Computed values

Crystal, Space group, Theory, Result
ZrPdAu2, "Pmmn, #59", r2SCAN, shear modulus 49 GPa; Young's modulus 134 GPa
C12H12O4, "P2_1, #4", r²SCAN+rVV10, electron mass (at 19° from c) 2.1 m_e; electron mass (along b) 11 m_e; electron mass (at 19° from the normal to the bc plane) 11 m_e
K4PaPu3Te8, R-3m, r²SCAN+rVV10, nearest neighbours (Pa–Te) 3.11 Å; nearest neighbours (Pu–Te) 3.17 Å; nearest neighbours (K–Te) 3.48 Å
NaFe2(SO3)2(OH)·H2O, "P-1, #2", r²SCAN+U+rVV10, electron mass (along a) 1.7 m_e